First-principles data

[PBEsol] ordered Mg0.75Hg0.25Te [P-43m, no. 215], +3% uniaxial strain along [001]: calculated min. direct gap = 1.104 eV
[r²SCAN] La2ZrIr4Ga3 [P-4m2, no. 115]: Fermi-level DOS projected onto La 5d orbitals (per eV per La atom) = 0.58, Fermi-level DOS projected onto La 4f orbitals (per eV per La atom) = 0.073, Fermi-level DOS projected onto Zr 4d orbitals (per eV per Zr atom) = 0.71, Fermi-level DOS projected onto Ir 5d orbitals (per eV per Ir atom) = 0.33, Fermi-level DOS projected onto Ga 4s orbitals (per eV per Ga atom) = 0.058, Fermi-level DOS projected onto Ga 4p orbitals (per eV per Ga atom) = 0.38
[r²SCAN] Cu2SnSe2S [Cmc21, no. 36]: calculated band gap with SOC = 0.00 eV
[r²SCAN] KAg3F6 [Cmmm, no. 65]: calculated band gap in the semiconducting spin channel = 0.20 eV